[r²SCAN+rVV10] InSbS in C2/m: average frequency weighted by the In partial VDOS = 116 cm-1, average frequency weighted by the Sb partial VDOS = 111 cm-1, average frequency weighted by the S partial VDOS = 227 cm-1
[r²SCAN+U] MnVP2O7 in C2: average frequency weighted by the Mn partial VDOS = 172 cm-1, average frequency weighted by the V partial VDOS = 248 cm-1, average frequency weighted by the P partial VDOS = 645 cm-1, average frequency weighted by the O partial VDOS = 519 cm-1